[r2SCAN meta-GGA] Ag2BeSe4Si [I-4]: B/G ratio = 3.25, longitudinal speed of sound = 4.06 km s⁻¹, transverse elastic wave velocity vt = 1.90 km s⁻¹, average acoustic velocity = 2.14 km s⁻¹, Debye temperature (ΘD) = 226 K, κL,min = 0.55 W/(m·K)
[r2SCAN meta-GGA] In4Sn2Sr3 [C2/m] (remark: metallic, and in good metals electrons carry most of the heat): B/G ratio = 1.65, longitudinal speed of sound = 3.37 km s⁻¹, transverse elastic wave velocity vt = 1.95 km s⁻¹, average acoustic velocity = 2.17 km s⁻¹, Debye temperature (ΘD) = 205 K, κL,min = 0.41 W/(m·K)
[r2SCAN meta-GGA] TiZn16 [Cmcm] (remark: metallic, and in good metals electrons carry most of the heat): B/G ratio = 2.65, longitudinal speed of sound = 4.42 km s⁻¹, transverse elastic wave velocity vt = 2.21 km s⁻¹, average acoustic velocity = 2.48 km s⁻¹, Debye temperature (ΘD) = 304 K, κL,min = 0.83 W/(m·K)
[r2SCAN+U] Cs3Mn3O16V4 [P-1]: B/G ratio = 1.85, longitudinal speed of sound = 4.11 km s⁻¹, transverse elastic wave velocity vt = 2.30 km s⁻¹, average acoustic velocity = 2.56 km s⁻¹, Debye temperature (ΘD) = 298 K, κL,min = 0.74 W/(m·K)
[r2SCAN meta-GGA] Ga2MgZr2 [P4/mbm] (remark: metallic, and in good metals electrons carry most of the heat): B/G ratio = 1.51, longitudinal speed of sound = 5.76 km s⁻¹, transverse elastic wave velocity vt = 3.42 km s⁻¹, average acoustic velocity = 3.78 km s⁻¹, Debye temperature (ΘD) = 420 K, κL,min = 0.97 W/(m·K)
[r2SCAN+rVV10] C12H8O4 [P-1]: B/G ratio = 2.23, longitudinal speed of sound = 5.06 km s⁻¹, transverse elastic wave velocity vt = 2.68 km s⁻¹, average acoustic velocity = 2.99 km s⁻¹, Debye temperature (ΘD) = 428 K, κL,min = 1.3 W/(m·K)
[r2SCAN meta-GGA] Au2CaSr2 [P4/mbm] (remark: metallic, and in good metals electrons carry most of the heat): B/G ratio = 2.42, longitudinal speed of sound = 2.99 km s⁻¹, transverse elastic wave velocity vt = 1.54 km s⁻¹, average acoustic velocity = 1.73 km s⁻¹, Debye temperature (ΘD) = 164 K, κL,min = 0.35 W/(m·K)
[r2SCAN+rVV10] C10H16Br6In2P2 [Pm]: B/G ratio = 2.32, longitudinal speed of sound = 2.37 km s⁻¹, transverse elastic wave velocity vt = 1.24 km s⁻¹, average acoustic velocity = 1.39 km s⁻¹, Debye temperature (ΘD) = 163 K, κL,min = 0.42 W/(m·K)